compound	symmetry	theory	remark	net magnetization [Bohr magnetons per atom]
BaHf7RuO16	No. 1	DFT-r2SCAN	the magnetic order is undecided	0.16